Computed values

According to r²SCAN+rVV10, orthorhombic Mg2C3 [Pnnm] has a volume of the unit cell of 124.0 Å³ and a number of atoms in the cell of 10.